Simulation summary

At the r2SCAN + spin-orbit coupling level, mobile electrons in cubic HfP2O7 in Pa-3 shows a 300 K Seebeck coefficient when doped to 1e+18 carriers per cubic centimeter of -584 uV/K, a 300 K Seebeck coefficient when doped to 1e+19 carriers per cubic centimeter of -388 uV/K, a 300 K Seebeck coefficient when doped to 1e+20 carriers per cubic centimeter of -205 uV/K and a 300 K Seebeck coefficient when doped to 1e+21 carriers per cubic centimeter of -65 uV/K.